Simulation summary

Compound & Symmetry & Functional & Result \\
\hline
NaCuCl$_{2}$ & P4/mmm & DFT (LDA) & volume of the conventional unit cell 69.22 Å³; number of atoms in the cell 4; volume per atom 17.31 Å³ \\
CaIn$_{2}$Sb & P4/mmm & DFT-PBEsol & volume of the conventional unit cell (4 atoms) 103.5 Å³ \\
YSc2N3 & C2/c & DFT-PBEsol & volume of the conventional unit cell 293.4 Å³; number of formula units Z 4 \\
Rb$_{2}$CeO$_{3}$ & C2/m & DFT-r2SCAN & volume of the conventional unit cell 460.3 Å³; number of atoms in the cell 24 \\
TaNiRuB$_{2}$ & Imm2 & DFT-r2SCAN & volume of the conventional unit cell (Z = 2) 102.6 Å³; volume per atom 10.26 Å³ \\
germanium diphosphide (GeP$_{2}$) & Pa$\bar{3}$ & vdW-DF3-opt2 & volume of the conventional unit cell 213.6 Å³; number of atoms in the cell 12 \\
Ruddlesden-Popper dibarium stannate & I4/mmm & BLYP & volume of the conventional unit cell (Z = 2) 250.6 Å³; volume per atom 17.90 Å³ \\
Cs$_{3}$OCl & R$\bar{3}$ & DFT-r2SCAN & volume of the conventional unit cell (hexagonal axes, 30 atoms) 1159 Å³ \\
In5GaN3PAs2 & Cm & PET-OMAD-S (machine-learned potential) & volume of the conventional unit cell 482.3 Å³; number of atoms in the cell 24 \\
Mg$_{4}$Au$_{2}$Ga$_{3}$ & P$\bar{1}$ & DFT-r2SCAN & volume of the conventional unit cell (Z = 1) 170.2 Å³ \\
MoS2 & P-6m2 & vdW-DF3-opt2 & volume of the conventional unit cell (Z = 1) 58.34 Å³; volume per atom 19.45 Å³ \\
wurtzite indium(III) arsenide & P6$_{3}$mc & vdW-DF3-opt2 & volume of the conventional unit cell 115.9 Å³; number of formula units Z 2 \\
Sc$_{3}$PbS$_{4}$ & Pm$\bar{3}$m & DFT-PBEsol & volume of the conventional unit cell 154.9 Å³; number of formula units Z 1 \\
lanthanum(III) molybdate (La$_{2}$Mo$_{3}$O$_{12}$) & C2/c & r²SCAN+U & volume of the conventional unit cell 1034 Å³; number of atoms in the cell 68 \\
PtCu$_{2}$ & I4/mmm & DFT (LDA) & volume of the conventional unit cell 73.17 Å³; number of atoms in the cell 6 \\
Sr$_{4}$Se$_{3}$Te & I4/mmm & PBEsol+D3 & volume of the conventional unit cell 492.8 Å³; number of formula units Z 2 \\